First-principles data

K3AuGe4 (1 0 0) (space group Pmmn, No. 59) / DFT (r2SCAN) / surface energy 0.36 J/m²
ZrSnS4 (space group C2/m) / r²SCAN+rVV10 / electron mass (along c) 0.26 m_e / electron mass (along b) 0.49 m_e / electron mass (normal to the bc plane) 2.6 m_e